Computed values

With r2SCAN, we obtain for CsSnF5 (P4/mmm) an energy above hull of 9 meV/atom, a cohesive energy of 4.08 eV/atom, a density of 3.91 g/cm³ and a formation energy with spin-orbit coupling of -2.884 eV/atom.

Calculations on La2Cu2O5 (P-1) with r2SCAN yield an energy above hull of 32 meV/atom, a cohesive energy of 5.69 eV/atom and a density of 6.93 g/cm³.

With r²SCAN+rVV10, we obtain for Cs2ThBr4Cl2 (C2/m, #12) an energy above hull of 14 meV/atom, a cohesive energy of 4.06 eV/atom, a density of 4.47 g/cm³ and a formation energy with spin-orbit coupling of -2.233 eV/atom.

With r2SCAN, we obtain for BaAgCuF6 (P312) an energy above hull of 61 meV/atom, a cohesive energy of 3.98 eV/atom and a density of 4.69 g/cm³.

Calculations on C18H13NO (C2/c, #15) with r²SCAN+rVV10 yield an energy above hull of 206 meV/atom, a cohesive energy of 5.37 eV/atom and a density of 1.41 g/cm³.

Calculations on Gd3BS6 (Cmc21) with r2SCAN yield an energy above hull of 43 meV/atom, a cohesive energy of 5.45 eV/atom and a density of 5.07 g/cm³.

Calculations on Sr3PbCl8 (I4/mmm, #139) with r²SCAN+rVV10 yield an energy above hull of 14 meV/atom, a cohesive energy of 4.17 eV/atom, a density of 3.73 g/cm³ and a formation energy with spin-orbit coupling of -2.523 eV/atom.

With r2SCAN, we obtain for Zn3BeO4 (Pmn2_1, #31) an energy above hull of 23 meV/atom, a cohesive energy of 4.40 eV/atom and a density of 5.41 g/cm³.

Calculations on Na2HoMoO4(PO4) (Ibca, #73) with r2SCAN (remark: 4f levels left out) yield an energy above hull of 21 meV/atom and a density of 4.19 g/cm³.

Calculations on Na3CeY2O6 (C2/m, #12) with r²SCAN+U yield an energy above hull of 26 meV/atom and a density of 4.64 g/cm³.

With r²SCAN+rVV10, we obtain for C6H8Cl8N4Pt (Pnnm, #58) an energy above hull of 136 meV/atom, a cohesive energy of 4.10 eV/atom, a density of 2.59 g/cm³ and a formation energy with spin-orbit coupling of -0.374 eV/atom.

With r²SCAN+rVV10, we obtain for BaZnTiSe4 (P4/nbm, #125) an energy above hull of 47 meV/atom, a cohesive energy of 4.26 eV/atom and a density of 4.62 g/cm³.

Calculations on Fr2RbYbCl6 (Fm-3m, #225) with r²SCAN+rVV10 yield an energy above hull of 17 meV/atom, a density of 4.27 g/cm³ and a formation energy with spin-orbit coupling of -2.404 eV/atom.

Calculations on C14H13N2O6V (P-1, #2) with r²SCAN+rVV10 yield an energy above hull of 282 meV/atom, a cohesive energy of 5.10 eV/atom and a density of 1.74 g/cm³.

Calculations on Sr2AcReO6 (P-1, #2) with r2SCAN yield an energy above hull of 133 meV/atom, a cohesive energy of 5.91 eV/atom, a density of 7.32 g/cm³ and a formation energy with spin-orbit coupling of -2.738 eV/atom.

With r²SCAN+rVV10, we obtain for Rb2LiPaTe4 (P2/m, #10) an energy above hull of 40 meV/atom, a cohesive energy of 3.67 eV/atom, a density of 5.28 g/cm³ and a formation energy with spin-orbit coupling of -1.161 eV/atom.

With r2SCAN, we obtain for AgBi2TaO6 (P2_1/c, #14) an energy above hull of 51 meV/atom, a cohesive energy of 5.00 eV/atom, a density of 9.03 g/cm³ and a formation energy with spin-orbit coupling of -1.663 eV/atom.

With r²SCAN+rVV10, we obtain for CrGeTe3 (R-3, #148) an energy above hull of 0.0 meV/atom, a cohesive energy of 3.37 eV/atom, a density of 5.95 g/cm³ and a formation energy with spin-orbit coupling of -0.295 eV/atom. As measured, it has a density of 6.091 g/cm³ (trigonal, 293 K, calculated from X-ray cell).

With r2SCAN, we obtain for TlPTeO5 (P-1, #2) an energy above hull of 0.0 meV/atom, a cohesive energy of 4.41 eV/atom, a density of 5.50 g/cm³ and a formation energy with spin-orbit coupling of -1.633 eV/atom.

With r²SCAN+U, we obtain for UPuO4 (R-3m, #166) (remark: One compound that might be among its lowest competing phases, U5PuO12 (structure by analogy, space group C2/m, with 18 atoms in its primitive cell), went uncalculated, so the energy above the hull may be too low) an energy above hull of 0.0 meV/atom.

With r2SCAN, we obtain for Na2Tl(CO3)(PO4) (P2_1/m, #11) an energy above hull of 17 meV/atom, a cohesive energy of 4.78 eV/atom, a density of 4.11 g/cm³ and a formation energy with spin-orbit coupling of -1.844 eV/atom.

Calculations on CrTiMoO6 (P4_2nm, #102) with r²SCAN+U yield an energy above hull of 10 meV/atom and a density of 5.11 g/cm³.

Calculations on NaCd4SbP2 (R-3m, #166) with r²SCAN+rVV10 yield an energy above hull of 12 meV/atom, a cohesive energy of 2.27 eV/atom, a density of 5.61 g/cm³ and a formation energy with spin-orbit coupling of -0.227 eV/atom.

With r2SCAN, we obtain for Ga3O3(PO4) (R3m) an energy above hull of 0.0 meV/atom, a cohesive energy of 5.10 eV/atom and a density of 4.81 g/cm³. In the lab, Ga3O3(PO4) (R3m) shows a density of 4.807 g/cm³ (single crystal, 293 K, X-ray density, single-crystal XRD).